- VRh3 (Pm-3m), at 300 K: r²SCAN third-order anharmonic force in classically sampled thermal configurations as a percent of the harmonic force 15, percentage contribution of four-phonon processes to the scattering of heat-carrying phonons 25, percentage of lattice thermal conductivity from wave-like tunnelling 1
- orthorhombic CuGeO₃, at 600 K: r2SCAN+rVV10 third-order anharmonic force in classically sampled thermal configurations as a percent of the harmonic force 23, percentage contribution of four-phonon processes to the scattering of heat-carrying phonons 25, percentage of lattice thermal conductivity from wave-like tunnelling 8
- Fr2TcCl6 (Fm-3m), at 300 K: r2SCAN+rVV10 third-order anharmonic force in classically sampled thermal configurations as a percent of the harmonic force 22, percentage contribution of four-phonon processes to the scattering of heat-carrying phonons 19, percentage of lattice thermal conductivity from wave-like tunnelling 7
- AlCrSbO6 (P42nm), at 300 K: r2SCAN+U third-order anharmonic force in classically sampled thermal configurations as a percent of the harmonic force 12, percentage contribution of four-phonon processes to the scattering of heat-carrying phonons 2, percentage of lattice thermal conductivity from wave-like tunnelling 3
- calcium scandium oxide CaSc₂O₄ (Fd-3m), at 300 K: r²SCAN third-order anharmonic force in classically sampled thermal configurations as a percent of the harmonic force 15, percentage contribution of four-phonon processes to the scattering of heat-carrying phonons 3, percentage of lattice thermal conductivity from wave-like tunnelling 6
- Be₂Ge₂AsP₃ (C2), at 600 K: r²SCAN third-order anharmonic force in classically sampled thermal configurations as a percent of the harmonic force 21, percentage contribution of four-phonon processes to the scattering of heat-carrying phonons 11, percentage of lattice thermal conductivity from wave-like tunnelling 0.00
- MnP2O6 (C2/c), at 600 K: r2SCAN+U third-order anharmonic force in classically sampled thermal configurations as a percent of the harmonic force 18, percentage contribution of four-phonon processes to the scattering of heat-carrying phonons 28, percentage of lattice thermal conductivity from wave-like tunnelling 24
- Ba3Ho2Cu2PtO10 (C2/m), at 600 K: r²SCAN third-order anharmonic force in classically sampled thermal configurations as a percent of the harmonic force 22, percentage contribution of four-phonon processes to the scattering of heat-carrying phonons 12, percentage of lattice thermal conductivity from wave-like tunnelling 22
- SrLa2ZrO6 (R3), at 600 K: r²SCAN third-order anharmonic force in classically sampled thermal configurations as a percent of the harmonic force 22, percentage contribution of four-phonon processes to the scattering of heat-carrying phonons 7, percentage of lattice thermal conductivity from wave-like tunnelling 20
- Sc6SeO12 (R-3), at 600 K: r²SCAN third-order anharmonic force in classically sampled thermal configurations as a percent of the harmonic force 18, percentage contribution of four-phonon processes to the scattering of heat-carrying phonons 14, percentage of lattice thermal conductivity from wave-like tunnelling 27
- calcium magnesium zinc oxide CaMg₆ZnO₈ (P4/mmm), at 300 K: r²SCAN third-order anharmonic force in classically sampled thermal configurations as a percent of the harmonic force 13, percentage contribution of four-phonon processes to the scattering of heat-carrying phonons 9
- PtSe₂O₅ (C2/c), at 300 K: r2SCAN+rVV10 third-order anharmonic force in classically sampled thermal configurations as a percent of the harmonic force 15, percentage contribution of four-phonon processes to the scattering of heat-carrying phonons 10, percentage of lattice thermal conductivity from wave-like tunnelling 4
- YSiF₇ (P2₁), at 300 K: r²SCAN third-order anharmonic force in classically sampled thermal configurations as a percent of the harmonic force 14, percentage contribution of four-phonon processes to the scattering of heat-carrying phonons 24, percentage of lattice thermal conductivity from wave-like tunnelling 15
- Ba2SrBi2 (P-3m1), at 300 K: r2SCAN+rVV10 third-order anharmonic force in classically sampled thermal configurations as a percent of the harmonic force 20, percentage contribution of four-phonon processes to the scattering of heat-carrying phonons 9, percentage of lattice thermal conductivity from wave-like tunnelling 8
- gadolinium yttrium oxide GdY₁₅O₂₄ (C2), at 300 K: r²SCAN third-order anharmonic force in classically sampled thermal configurations as a percent of the harmonic force 14, percentage contribution of four-phonon processes to the scattering of heat-carrying phonons 2, percentage of lattice thermal conductivity from wave-like tunnelling 6
- BaCdAs₂O₇ (P-1), at 300 K: r²SCAN third-order anharmonic force in classically sampled thermal configurations as a percent of the harmonic force 16, percentage contribution of four-phonon processes to the scattering of heat-carrying phonons 12, percentage of lattice thermal conductivity from wave-like tunnelling 22